Computed values

orthorhombic Ge1 Ir1 Si1 (No. 31) / PET-OMat-S (machine-learned potential) / lowest optical phonon at the zone centre (negative if imaginary) 62.37 cm⁻¹
cubic La2 Mg1 Y1 (No. 225) / BLYP / lowest optical phonon at the zone centre (negative if imaginary) 79.14 cm⁻¹
rhombohedral H6 Ru1 Sr1 Zn1 (No. 160) / PET-OMat-S+D3(BJ) (machine-learned potential) / lowest optical phonon at the zone centre (negative if imaginary) 107.7 cm⁻¹
orthorhombic Mn1 O3 Sr2 (No. 71), keeping the Sr2CuO3 lattice / PET-OMat-S (machine-learned potential) / lowest optical phonon at the zone centre (negative if imaginary) 118.9 cm⁻¹
orthorhombic Bi1 F6 N1 O2 (No. 65) / r2SCAN+D3(BJ) / lowest optical phonon at the zone centre (negative if imaginary) -36.88 cm⁻¹
MgCdO2 (R-3m) / r2SCAN meta-GGA / lowest optical phonon at the zone centre (negative if imaginary) 161.7 cm⁻¹ / mean lattice thermal conductivity at 300 K 8.955 W/(m K) / lattice thermal conductivity across the c axis at 300 K 9.193 W/(m K) / lattice thermal conductivity along the c axis at 300 K 8.477 W/(m K) / mean lattice thermal conductivity at 300 K with a single isotope of each element 9.217 W/(m K)
monoclinic Al1 As3 Ga3 N1 (No. 6), +1% (001) biaxial strain, out-of-plane dimension fixed / DFT (PBEsol) / lowest optical phonon at the zone centre (negative if imaginary) 48.10 cm⁻¹
cubic Cd4 Ge1 O8 Si1 (No. 216), keeping the Zn4SiGeO8 lattice / r2SCAN meta-GGA / lowest optical phonon at the zone centre (negative if imaginary) -36.36 cm⁻¹ / mean electronic relative permittivity 3.851 / long-wavelength refractive index (mean over directions) 1.962 / birefringence (extraordinary less ordinary index) 0.000
orthorhombic Nb5 Pd1 (No. 65), (010) in-plane biaxial strain of -1% / DFT (PBEsol) / lowest optical phonon at the zone centre (negative if imaginary) 116.4 cm⁻¹
monoclinic Co1 Nb10 Rh1 (No. 12), (100) in-plane biaxial strain of -1.5% / r2SCAN meta-GGA / lowest optical phonon at the zone centre (negative if imaginary) 49.01 cm⁻¹
orthorhombic Br2 Cs2 I2 Pt1 (No. 25) / DFT (PBEsol) / lowest optical phonon at the zone centre (negative if imaginary) 44.98 cm⁻¹ / mean electronic relative permittivity 3.232 / long-wavelength refractive index (mean over directions) 1.798
tetragonal Mo1 V5 (No. 123) / DFT (PBEsol) / lowest optical phonon at the zone centre (negative if imaginary) 25.74 cm⁻¹
triclinic C7H7FO4 (No. 2) / rVV10 / lowest optical phonon at the zone centre (negative if imaginary) 32.60 cm⁻¹
trigonal Al1 As2 Ga5 P4 (No. 156), uniaxial strain ε = -1% along [11-20] / DFT (PBEsol) / lowest optical phonon at the zone centre (negative if imaginary) 40.89 cm⁻¹
orthorhombic Ag1 C1 N1 S1 (No. 58), (001) in-plane biaxial strain of -0.75% / r2SCAN meta-GGA / lowest optical phonon at the zone centre (negative if imaginary) 12.60 cm⁻¹
KMg4P3 (R-3m) / PBEsol+D3 / lowest optical phonon at the zone centre (negative if imaginary) 96.86 cm⁻¹
tetragonal Al2 As3 Ga3 N2 (No. 119) / PET-MAD-S 1.6 (machine-learned potential) / lowest optical phonon at the zone centre (negative if imaginary) 65.29 cm⁻¹
cubic Ag1 Mo6 Rh1 (No. 200) / DFT (PBEsol) / lowest optical phonon at the zone centre (negative if imaginary) 105.4 cm⁻¹
cubic Al1 Mn1 Ni1 Ru1 (No. 216) / AM05 / lowest optical phonon at the zone centre (negative if imaginary) 208.1 cm⁻¹
tetragonal Cu2 Lu1 O2 S2 Sc1 (No. 99) / MACE-MPA-0 (machine-learned potential) / lowest optical phonon at the zone centre (negative if imaginary) 15.08 cm⁻¹
delafossite AgInO2 (R-3m) / HSE06 hybrid DFT / lowest optical phonon at the zone centre (negative if imaginary) 81.71 cm⁻¹
ZnHfBi (P4/nmm) / DFT (PBEsol) / lowest optical phonon at the zone centre (negative if imaginary) 66.44 cm⁻¹
cubic Be4 O1 Se3 (No. 215), uniaxial strain ε = +2% along [110] / N12 / lowest optical phonon at the zone centre (negative if imaginary) 150.7 cm⁻¹ / mean electronic relative permittivity 5.873 / long-wavelength refractive index (mean over directions) 2.424
BaCaAu2Ag2 (P-3m1) / HSE06 hybrid DFT / lowest optical phonon at the zone centre (negative if imaginary) 42.86 cm⁻¹
alpha-boron (No. 166) / r2SCAN meta-GGA / lowest optical phonon at the zone centre (negative if imaginary) 487.1 cm⁻¹ / mean electronic relative permittivity 9.019 / long-wavelength refractive index (mean over directions) 3.003 / birefringence (extraordinary less ordinary index) -0.428 [experiment: B (beta-rhombohedral, R-3m): electronic permittivity = 8.4 (polycrystal, short-wavelength side of the 21 um absorption band); B (phase not stated): refractive index = 3.4]
Cs3Li3P2 (R-3m) / r2SCAN meta-GGA / lowest optical phonon at the zone centre (negative if imaginary) 34.99 cm⁻¹ / mean electronic relative permittivity 5.132 / long-wavelength refractive index (mean over directions) 2.265 / birefringence (extraordinary less ordinary index) 0.032
BaRuAs (P4/nmm), +1% biaxial strain in the (001) plane / HSE06 hybrid DFT / lowest optical phonon at the zone centre (negative if imaginary) 62.66 cm⁻¹
hexagonal Ca1 Mg2 Pd4 Y1 (No. 187) / MACE-MPA-0 (machine-learned potential) / lowest optical phonon at the zone centre (negative if imaginary) 62.25 cm⁻¹
ScIrCoIn (F-43m) / optB86b-vdW / lowest optical phonon at the zone centre (negative if imaginary) 156.8 cm⁻¹
NaAg2ScCl6 (R-3), +1% uniaxial strain along [1-100] / DFT (PBEsol) / lowest optical phonon at the zone centre (negative if imaginary) 36.11 cm⁻¹ / mean electronic relative permittivity 3.885 / long-wavelength refractive index (mean over directions) 1.971
Ba3Mn2O5 (Immm) / r2SCAN meta-GGA (remark: not the ground state) / lowest optical phonon at the zone centre (negative if imaginary) 74.83 cm⁻¹
Ba2La2O5 (C2/m), on the lattice of Ba2Y2O5 / r2SCAN meta-GGA / lowest optical phonon at the zone centre (negative if imaginary) 86.82 cm⁻¹